{"formula": "WSnMnO6", "sg": "P-31c", "xc": "r2SCAN+U", "size of the spin moment per manganese atom with spin-orbit interaction included [Bohr magnetons]": 4.33}